Simulation summary

r2SCAN run on tetragonal Rb₂NbSeCl₅ [No. 107] finished: onset of strong absorption (10 per μm) = 2.430 eV, reflectance at 589 nm = 17.58 %, refractive index at 589 nm = 2.444, extinction coefficient at 589 nm = 0.014, refractive index at 193 nm = 1.803, extinction coefficient at 193 nm = 0.611
r²SCAN+U run on monoclinic Sr₂FePtO₆ [No. 12] finished: states at Fermi level with spin-orbit coupling = 0.43 per eV per atom
r²SCAN+rVV10 shifted to the HSE06 gap run on C4H7N2O3PZn [P212121] finished: refractive index at 589 nm (along a) = 1.69, refractive index at 589 nm (along b) = 1.74, refractive index at 589 nm (along c) = 1.61
B3LYP run on rhombohedral HgCd₃S₃Se [No. 160] finished: bulk modulus = 50 GPa
r²SCAN+rVV10 run on tetragonal KGa₃(110) deposited on cubic InP(111)A, fit 2 finished: work of separation = 1.23 J/m², shortest distance across = 2.43 Å, interface dipole = -1.94 eV
r2SCAN run on Pd5Al2Si [Pbam] finished: mean Bader charge (Pd) = -0.91 e, mean Bader charge (Al) = 1.83 e, mean Bader charge (Si) = 0.89 e
derived from AMSET without the carriers' screening of phonons (r²SCAN's bands fitted to HSE06's, with spin-orbit coupling), and from the phonons' Boltzmann equation (r²SCAN+rVV10) run on kesterite-type Cu₂ZnGeS₄ finished: peak figure of merit with electrons at 300 K for the calculated lattice = 0.0182
r²SCAN+rVV10 run on rhombohedral Ba₂CuO₂Br [No. 166] finished: field gradient Vzz (Br) = 2.05 ×10²¹ V/m², field gradient's asymmetry (Br) = 0.00, quadrupole coupling size (Br) = 15.3 MHz, highest NQR line (Br) = 7.66 MHz
r²SCAN+rVV10 run on monoclinic Au₂InTe₃ [No. 9] finished: plasma frequency = 2.85 eV, rms Fermi velocity = 5.13 ×10⁵ m/s, resistivity times mean free path = 33.0 ×10⁻¹⁶ Ω m², lowest plasma frequency = 2.53 eV, highest plasma frequency = 3.27 eV, resistivity times mean free path along best axis = 24.9 ×10⁻¹⁶ Ω m²
r2SCAN run on tetragonal ZrVAs [No. 139] finished: quadrupole coupling size (V) = 3.23 MHz, highest NQR line (V) = 0.685 MHz, field gradient Vzz (As) = 1.73 ×10²¹ V/m², field gradient's asymmetry (As) = 0.00, quadrupole coupling size (As) = 13.0 MHz, highest NQR line (As) = 6.49 MHz
r2SCAN run on orthorhombic BiCuS [No. 62] finished: nearest neighbours (Cu–S) = 2.26 Å, nearest neighbours (Bi–S) = 2.64 Å
r2SCAN run on Mo2MnB2 [P4/mbm], (301) surface finished: surface energy = 3.24 J/m²
r²SCAN+rVV10 with HSE06 band edges run on tetragonal Cu₂CdGeSe₄(001) contacted by hexagonal NbAu₂(11-20) (remark: this method failed a lab check: a barrier's change between two metals on one substrate) finished: electron barrier = 0.409 eV, hole barrier = 0.419 eV
r²SCAN+rVV10 run on tetragonal Cs₂RuBr₂Cl₄ [No. 139] finished: energy above hull = 1 meV/atom, cohesive energy = 3.31 eV/atom, density = 4.08 g/cm³
r²SCAN+rVV10 shifted to the HSE06 gap run on monoclinic Cs₂Sc₂PaS₆ [No. 12] finished: refractive index at long wavelengths = 2.21, electronic permittivity = 4.91, refractive index at 589 nm = 2.10, birefringence at long wavelengths = 0.212, birefringence at 589 nm = 0.062, onset of direct absorption at 1 per μm = 1.65 eV
r2SCAN run on 4H-AlN [P63mc] finished: highest mode slope = 4.2 cm-1/GPa, highest mode Gruneisen parameter = 1.03, least Gruneisen parameter of modes from 50 cm-1 = -0.12, bulk modulus = 211 GPa [lab value: AlN (wurtzite, P63mc): bulk modulus 210 GPa (300 K, adiabatic, derived from single-crystal stiffnesses)]
r2SCAN run on tetragonal Mg₄CrRh₅ [No. 123] finished: mean Bader basin volume (Mg) = 5.1 Å³, mean Bader basin volume (Cr) = 10.2 Å³, mean Bader basin volume (Rh) = 22.9 Å³
HISS run on monoclinic Sc₆SnGeS₄ [No. 12] finished: calculated band gap = 0.00 eV
r²SCAN+U run on monoclinic Ni₂Co(PO₄)₂ [No. 4] finished: elastic constant (C11) = 176 GPa, elastic constant (C12) = 65.9 GPa, elastic constant (C13) = 80.2 GPa, elastic constant (C22) = 226 GPa, elastic constant (C23) = 78.9 GPa, elastic constant (C33) = 172 GPa
r²SCAN+rVV10 run on rhombohedral GeSb₂Se₄ [No. 160] finished: energy above hull = 45 meV/atom, cohesive energy = 3.15 eV/atom, density = 5.78 g/cm³, formation energy with spin-orbit coupling = -0.225 eV/atom
r2SCAN run on CsFeMoO5 [Pna21] finished: formation energy = -2.02 eV per atom
r2SCAN run on monoclinic BiGa₂Al(BO₃)₄ [No. 5], neutral O-site vacancy, 4c site (0.09, 0.88, 0.37), under O-rich conditions finished: unrelaxed formation energy = 6.23 eV, change of net moment = 0.0 μB
r2SCAN run on monoclinic FePdNi [No. 12] finished: density of states within about 0.2 eV of the Fermi level = 0.601 states/eV per atom, spin polarisation near the Fermi level = -57.44 %, shear modulus (Hill average) = 59.63 GPa, Young's modulus (Hill average) = 161.7 GPa, largest spin moment on one atom = 3.243 μB, Poisson's ratio (Hill average) = 0.356
G₀W₀@r²SCAN run on rhombohedral Sr₆HoSc(BO₃)₆ [No. 148] (remark: 4f levels left out) finished: least direct gap by G0W0 from r2SCAN = 8.12 eV, excess of the least direct gap over the band gap by G0W0 from r2SCAN = 0.05 eV
r2SCAN run on rhombohedral Ca₂Pd₃Ge [No. 166] finished: elastic constant (C11) = 162 GPa, elastic constant (C12) = 61.6 GPa, elastic constant (C13) = 67.2 GPa, elastic constant (C33) = 180 GPa, elastic constant (C44) = 21.2 GPa, elastic constant (C14) = 2.4 GPa
HISS+SOC run on hexagonal HfTaCSb [No. 186] finished: calculated band gap = 0.00 eV
r2SCAN run on TaNbPdPt [P4mm] (remark: metallic, and in good metals electrons carry most of the heat) finished: bulk over shear modulus = 3.57, longitudinal sound speed = 4.62 km/s, transverse sound speed = 2.09 km/s, mean sound speed = 2.35 km/s, Debye temperature = 274 K, minimum lattice thermal conductivity = 0.75 W/(m K)
r2SCAN run on tetragonal Y₂Cu₃Sn₆ [No. 107] finished: states at the Fermi level = 0.28 per eV per atom
r²SCAN+rVV10 run on amorphous Zn72In23W5 oxide (remark: a learned potential made the glass) finished: density = 6.048 g/cm³, Young's modulus = 89.135 GPa, mean coordination of the cations = 4.521, mean bond length = 2.023 Å, formation energy = -1.656 eV/atom
r²SCAN+rVV10 run on LiYI4 [P2/m] finished: exfoliation energy = 11.3 meV/Å², exfoliation energy = 60 meV/atom, exfoliation energy from a better stacking = 12.0 meV/Å²
r2SCAN run on HgIn2F2 [I4/mmm] finished: unscreened plasma energy of free electrons = 2.25 eV, least unscreened plasma energy over polarisations = 1.70 eV, lowest plasmon = 0.71 eV, interband onset = 1.73 eV, width of clear window above plasmon = 1.01 eV, sunlight absorbed by an opaque piece = 65 %
r2SCAN run on AuCdIn [R-3m] finished: volume = 23.2 Å³ per atom